Computed values

| Formula | Symmetry | Method | Calculated DD-RSH-CAM minimum direct gap minus fundamental gap [eV] |
|---|---|---|---|
| demicheleite-(I) (BiSI) | #62 | DD-RSH-CAM with spin-orbit coupling | 0.04 |
| KSbS2 | C2/c | DD-RSH-CAM with spin-orbit coupling | 0.00 |
| CsSb3O4I2 | P1 | DD-RSH-CAM with spin-orbit coupling | 0.02 |
| CsNa₂PS₄ | #31 | DD-RSH-CAM with spin-orbit coupling | 0.09 |
| CaMgBeN₂ | #129 | DD-RSH-CAM | 0.00 |